WC gives Ba2AgSb in R3m, rhombohedral a conventional cell volume (hexagonal axes) of 503.0 Å³ and a number of formula units Z of 3.
r2SCAN predicts that CaB12C2 in Imma, orthorhombic has a cell volume (Z = 4) of 450.6 Å³.
r2SCAN+SOC predicts that Ti6MoSn in Pm-3, cubic has a conventional cell volume (Z = 1) of 137.9 Å³.
vdW-DF-cx predicts that TlLuSe2 in P63/mmc has a unit cell volume (8 atoms) of 216.2 Å³.
PET-MAD-S 1.6 (machine-learned potential) predicts that ScNb2In3 in Cmmm, orthorhombic has a unit cell volume of 244.0 Å³, a number of formula units Z of 2 and a volume per atom of 20.33 Å³.
HSE06 gives TiAlSb in P4/nmm, tetragonal a volume of the conventional unit cell (6 atoms) of 115.3 Å³.
MACE-MPA-0+D3(BJ) (machine-learned potential) gives C6H12Bi2O8 in P-1, triclinic (remark: doubtful: it relaxed to a cell whose proportions differ from the given one's by over 8%) a unit cell volume of 336.2 Å³, a number of atoms in the cell of 28 and a volume per atom of 12.01 Å³.
SevenNet-l3i5+D3(BJ) (machine-learned potential) gives GaSeBr7 in Pc, monoclinic a unit cell volume (18 atoms) of 606.0 Å³ and a volume per atom of 33.66 Å³.
SevenNet-l3i5 (machine-learned potential) predicts that mercuric selenide (HgSe) in P3221, trigonal has a conventional cell volume of 174.2 Å³, a number of atoms in the cell of 6 and a volume per atom of 29.03 Å³.
r2SCAN0 gives Ti2GaN in P63/mmc, hexagonal a unit cell volume (Z = 2) of 101.2 Å³ and a volume per atom of 12.65 Å³.
PET-OMat-S (machine-learned potential) predicts that cobalt monogermanide (CoGe) in Pm-3m, cubic has a unit-cell volume of 25.07 Å³ and a number of atoms in the cell of 2.
r2SCAN+rVV10 gives In4SbS3 in I4/mmm a unit cell volume of 375.0 Å³ and a number of atoms in the cell of 16.
BEEF-vdW predicts that V3PdN in Pm-3m, cubic has a volume of the conventional unit cell of 61.52 Å³ and a number of atoms in the cell of 5.
r2SCAN+rVV10 gives Ra(OH)Br·2H2O in P4/nmm, tetragonal a unit-cell volume (Z = 2) of 252.2 Å³.
r2SCAN predicts that MnFeAl12 in Amm2, orthorhombic has a conventional cell volume (Z = 2) of 416.1 Å³.
HSE12 gives MgCdVO4 in Cm, monoclinic a unit cell volume of 170.2 Å³ and a number of formula units Z of 2.